First-principles data

Calculations on conduction electrons in ordered PbZr0.6Ti0.4O3 in Cmm2 with r2SCAN + spin-orbit coupling yield a peak relaxation-time-normalized power factor at room temperature of 8.4 ×10¹⁰ W/(m K² s), a peak relaxation-time-normalized power factor at 600 K of 18 ×10¹⁰ W/(m K² s) and a peak relaxation-time-normalized power factor at 900 K of 25 ×10¹⁰ W/(m K² s).
With HSE06 + spin-orbit coupling, we obtain for holes in Ag2SnTe3 in Cmc21 a peak τ-scaled power factor σS²/τ at room temperature under the constraint abs(S) ≥ 100 μV K⁻¹ of 3.8 ×10¹⁰ W/(m K² s).